Crystal  Space group  Theory  Unit-cell volume (Z = 4) [Å³]
rock-salt BaS  Fm-3m  r2SCAN  265.4
calcium gallium nitride Ca₃Ga₂N₄  C2/c  PBE  503.6